| Formula | Space group | Method | Pressure derivative of the highest zone-centre vibrational frequency [cm⁻¹ per GPa] | −∂ln ω/∂ln V of the highest-frequency phonon at Γ | Pressure-induced shift rate of the highest-frequency Raman peak [cm⁻¹ per GPa] | min. mode Gruneisen parameter at Γ (wavenumbers over 50 cm⁻¹) | B (hydrostatic compression) [GPa] | ω_max(Γ) without LO-TO splitting [cm^-1] |
|---|---|---|---|---|---|---|---|---|
| triclinic CuGd3O6 | P-1, No. 2 | r2SCAN+U | 5.98 | 1.26 | 5.12 | 0.25 | 135 | 639 |